Simulation summary

compound; symmetry; method; average volume per atom [Å^3/atom]
TaNb2CN2; P3m1; DFT-PBEsol; 10.8
LiYbAs; P63/mmc; DFT-PBE; 20.0